Calculated properties

Q: What does DFT-r2SCAN give for ordered Hf₀.₇₅Zr₀.₂₅Co₂ [R3m]?
A: The energy above hull is 32 meV/atom, the cohesive energy is 5.48 eV/atom, the states at Fermi level is 0.46 per eV per atom, the unenhanced Sommerfeld coefficient is 3.27 mJ/(mol K²), the density is 11.08 g/cm³ and the formation energy with spin-orbit coupling is -0.264 eV/atom.

Task: estimate the DFT-r2SCAN result for HfZr₂Ni₂Pd₂As₄ [Pm].
Answer: energy above hull 17 meV/atom, cohesive energy 5.12 eV/atom, states at Fermi level 0.13 per eV per atom, unenhanced Sommerfeld coefficient 3.4 mJ/(mol K²), density 8.76 g/cm³ and formation energy with spin-orbit coupling -0.873 eV/atom

Task: estimate the DFT-r2SCAN result for Y₄Pt₃Zn [Imm2].
Answer: energy above hull 27 meV/atom, cohesive energy 5.46 eV/atom, states at Fermi level 0.65 per eV per atom, unenhanced Sommerfeld coefficient 12.16 mJ/(mol K²), density 9.24 g/cm³ and formation energy with spin-orbit coupling -1.070 eV/atom

Task: estimate the DFT-r2SCAN result for Sr₂Au₂Ga₃ [C2/m].
Answer: energy above hull 83 meV/atom, cohesive energy 3.30 eV/atom, states at Fermi level 0.32 per eV per atom, unenhanced Sommerfeld coefficient 5.32 mJ/(mol K²), density 7.50 g/cm³ and formation energy with spin-orbit coupling -0.604 eV/atom

Task: estimate the DFT-r2SCAN result for SrMgRh2Ge2 [P4mm].
Answer: energy above hull 87 meV/atom, cohesive energy 4.35 eV/atom, states at Fermi level 0.38 per eV per atom, unenhanced Sommerfeld coefficient 5.40 mJ/(mol K²) and density 6.22 g/cm³

Task: estimate the DFT-r2SCAN result for La₂NiRh₂ [Cmce].
Answer: energy above hull 53 meV/atom, cohesive energy 5.29 eV/atom, states at Fermi level 0.45 per eV per atom, unenhanced Sommerfeld coefficient 5.25 mJ/(mol K²) and density 8.73 g/cm³

Q: What does DFT-r2SCAN give for La₄RuIr [Cmmm]?
A: The energy above hull is 18 meV/atom, the cohesive energy is 5.34 eV/atom, the states at Fermi level is 0.65 per eV per atom, the unenhanced Sommerfeld coefficient is 9.24 mJ/(mol K²), the density is 7.14 g/cm³ and the formation energy with spin-orbit coupling is -0.467 eV/atom.

Q: What does DFT-r2SCAN give for Ba2SrAg3O6 [P4/mmm]?
A: The energy above hull is 64 meV/atom, the cohesive energy is 4.20 eV/atom, the states at Fermi level is 0.39 per eV per atom, the unenhanced Sommerfeld coefficient is 10.9 mJ/(mol K²) and the density is 6.27 g/cm³.